We ran TASK on CaFe2O4-type strontium indium oxide and found that its TASK-calculated energy separation between the lowest direct gap and the fundamental gap is 0.06 eV.
We ran TASK on tetragonal Li2BeSiS4 in I-4 and found that its TASK-calculated energy separation between the lowest direct gap and the fundamental gap is 0.00 eV.
We ran TASK on Hg2GeSiP4 in I-4 and found that its TASK-calculated energy separation between the lowest direct gap and the fundamental gap is 0.16 eV.